Computed values

When PbHfS3 (R3c) is calculated with r2SCAN+rVV10, the heat of formation is -1.30 eV per atom. When monoclinic ZnGeAsP (Cc) is calculated with HSE06 + SOC, the relaxation-time-normalized electrical conductivity of the undoped crystal along its most conductive axis at 900 K is 0.00052 ×10¹⁸ per Ω m s, the σ_2/τ (undoped, 900 K) is 0.00050 ×10¹⁸ per Ω m s and the smallest principal value of intrinsic σ/τ at 900 K is 0.00050 ×10¹⁸ per Ω m s. When monoclinic WTi₅ (C2/m) is calculated with DFT (PBEsol), the frequency of the lowest Γ-point optical mode (negative values denote imaginary frequencies) is 57.87 1/cm. We ran DFT (r2SCAN) on tetragonal Y₂O₂Te (I4/mmm) and found that its Fröhlich α (electrons) is 3.69, its conduction-band polaron binding energy is 139 meV, its electron polaron effective mass is 4.8 m0, its Fröhlich polaron coupling constant for holes is 2.08, its binding energy of the hole polaron is 75 meV and its polaron mass for holes is 0.90 m0. When Pt6Te5S (R32) (on the lattice of Pd6Te5S) is calculated with hybrid DFT (HSE06), the electronic density of states near the Fermi level (within about 0.4 eV) is 0.429 states/eV per atom. When the tetragonal AlGaAs₂(100) [zincblende (110)]/orthorhombic Ba₂ZnAs₂(010) interface is calculated with r2SCAN+rVV10, the separation work is 0.58 J/m², the shortest nearest-neighbor distance across the interface is 2.56 angstrom and the potential step due to the interface dipole is 1.68 eV. When borcarite Ca₄Mg[B₄O₆(OH)₆](CO₃)₂ is calculated with r2SCAN+rVV10, the average Ca Bader charge is 1.65 e, the average Mg Bader charge is 1.76 e, the average H Bader charge is 0.56 e, the average B Bader charge is 2.43 e, the average C Bader charge is 2.36 e and the average O Bader charge is -1.45 e. When cubic RhIn₂ (Fm3̄m) is calculated with hybrid DFT (HSE06), the calculated band gap is 0.00 eV. When cubic TiMnRuIr (F4̄3m) is calculated with DFT (r2SCAN), the Mn–Ru nearest-neighbor distance is 2.64 angstrom, the Ti–Ir nearest-neighbor distance is 2.64 angstrom and the Ti–Ru nearest-neighbor distance is 2.64 angstrom. We ran DFT (r2SCAN) on monoclinic Cr₂WO₇ (Cm) and found that its shear modulus of elasticity is 52 GPa and its Young's modulus is 140 GPa. We ran hybrid DFT (HSE06) on monoclinic Sr₂ScWO₆ (P2₁/c) and found that its calculated band gap is 1.09 eV. When monoclinic Sr₂RhTiO₆ (C2/m) is calculated with hybrid DFT (HSE06), the calculated bandgap E_g for a single spin orientation is 2.78 eV. We ran DFT (r2SCAN) on monoclinic KLiRu₂O₈ (C2/m) and found that its plasma frequency is 0.81 eV, its RMS Fermi velocity is 0.80 ×10⁵ m/s, its ρ_0 × λ is 64.5 ×10⁻¹⁶ Ω m², its ω_p,min is 0.50 eV, its largest intraband plasma frequency is 0.99 eV and its resistivity × MFP along the best axis is 41.3 ×10⁻¹⁶ Ω m². When HfZrN (P3m1) is calculated with DFT (r2SCAN), the CIELAB a* − b* is -3.7. When the rhombohedral ZnGeO₃(0001)/chalcopyrite-type CuPN₂(100) interface is calculated with r2SCAN+rVV10, the shortest nearest-neighbor distance across the interface is 1.56 angstrom and the potential step due to the interface dipole is -0.94 eV. When monoclinic C₁₄H₁₄CoN₈O₂ (P2₁/c) is calculated with r2SCAN+rVV10, the formation energy relative to the convex hull is 288 meV/atom, the cohesive energy of the solid is 4.89 eV per atom and the volumetric mass density is 1.72 g/cm³. When the (100) surface of tetragonal MgP₂ (P4₃2₁2) (top layer P, then P and Mg) is calculated with DFT (r2SCAN), the E_vac − E_F is 4.44 eV. We ran DFT (r2SCAN) on Rb2HgCdF6 (Fm-3m) and found that its average Rb Bader charge is 0.92 e, its average Hg Bader charge is 1.32 e, its average Cd Bader charge is 1.50 e and its average F Bader charge is -0.77 e. When cubic HfTiMoPt (F4̄3m) is calculated with DFT (r2SCAN), the R at λ = 450 nm is 63 %, the R at λ = 550 nm is 52 %, the R at λ = 633 nm is 58 % and the R at λ = 650 nm is 59 %. We ran DFT (r2SCAN) on BaMg5Si3 (Cmcm) and found that its bulk modulus B_0 is 50 GPa. When monoclinic Sr₃Mg₇Au₄ (C2/m) is calculated with DFT (r2SCAN), the plasma frequency is 3.97 eV, the RMS Fermi velocity is 5.18 ×10⁵ m/s, the ρ_0 × λ is 18.0 ×10⁻¹⁶ Ω m², the ω_p,min is 2.98 eV, the largest intraband plasma frequency is 4.96 eV and the resistivity × MFP along the best axis is 12.1 ×10⁻¹⁶ Ω m². When the (112) surface of tetragonal Ba₂CuOsO₆ (I4/mmm) is calculated with DFT (r2SCAN), the E_vac − E_F is 4.50 eV. When CsFeBP2O8(OH) (P21/c) is calculated with r2SCAN+U, the number of 5p electrons per cesium atom in filled states is 6.0, the occupied Cs 5p band center relative to the valence band maximum is -5.63 eV, the number of 3d electrons per iron atom in filled states is 5.6, the occupied Fe 3d band center relative to the valence band maximum is -5.55 eV, the number of 1s electrons per hydrogen atom in filled states is 0.3 and the occupied H 1s band center relative to the valence band maximum is -6.88 eV. When rhombohedral FeBi₂PbO₆ (R3) (R3-ordered, unlike-pair fraction 42%) is calculated with DFT (r2SCAN), the electronic density of states near the Fermi level (within about 0.4 eV) is 0.158 states/eV per atom, the spin polarisation near the Fermi level is 31.76 %, the largest atomic spin magnetic moment is 3.853 μB and the configurational energy relative to the ordered R3 structure containing 100% unlike pairs is -11.07 meV/atom. When monoclinic Li₅Cr₆O₁₂ (C2/c) is calculated with r2SCAN+U, the current spin polarization P (maximized over direction) is 51 %, the maximal altermagnetic spin-splitting energy is 0.26 eV, the average altermagnetic spin splitting is 0.041 eV and the energy gain of the most stable altermagnetic configuration over the lowest non-altermagnetic one is 0.2 meV per magnetic atom. We ran DFT (r2SCAN) on tetragonal HfTiON₂ (I4mm) and found that its ab-plane hole mass is 0.42 m0. We ran DFT (r2SCAN) on hexagonal LiNdSn (P6₃mc) and found that its phonon free energy at 50 K is 31 meV/atom, its phonon free energy at 100 K is 26 meV/atom, its phonon free energy at 200 K is 3 meV/atom, its phonon free energy at 298 K is -29 meV/atom, its phonon free energy at 600 K is -173 meV/atom and its phonon free energy at 1000 K is -421 meV/atom. We ran r2SCAN+U on Mg3FeAl12Si4O24(BO3)4 (Pm) and found that its electron density-of-states effective mass is 1.1 m0, its effective DOS N_c (T = 300 K) is 2.9e+19 cm⁻³, its energy separation to the next conduction band of the same spin is 0.24 eV, its hole density-of-states effective mass is 15 m0, its effective DOS N_v (T = 300 K) is 1.5e+21 cm⁻³ and its splitting between the top valence band and the next same-spin band is 1.13 eV. We ran PBEsol+DMFT on tetragonal VPd₅Te (P4/mmm) (-0.75% strain applied along the [001] axis) and found that its largest long-lived d-shell local moment in the paramagnetic state is 2.175 μB and its maximum instantaneous local moment of a d shell is 2.664 μB. We ran DFT (r2SCAN) on tetragonal Pd₂CuZn (P4/mmm) and found that its palladium electric field gradient (V_zz) is -0.06 ×10²¹ V/m², its η_Q(Pd) is 0.00, its magnitude of the Pd quadrupole coupling constant is 0.982 MHz, its highest zero-field quadrupole resonance frequency of the Pd nuclei is 0.295 MHz, its copper electric field gradient (V_zz) is 0.67 ×10²¹ V/m² and its η_Q(Cu) is 0.00. We ran DFT (r2SCAN) on RbCuO2 (Cmcm) (at 300 K) and found that its κ_L,a is 1.6 W m-1 K-1, its b-axis lattice thermal conductivity is 2.2 W m-1 K-1 and its LTC along the c-axis is 12 W m-1 K-1. We ran DFT (r2SCAN) on orthorhombic NiPt₃Ga (Cmcm) and found that its volumetric mass density is 16.84 g/cm³, its formation energy with respect to competing phases is 5 meV/atom, its cohesive energy of the solid is 5.31 eV per atom and its DOS at the Fermi level is 0.57 per eV per atom.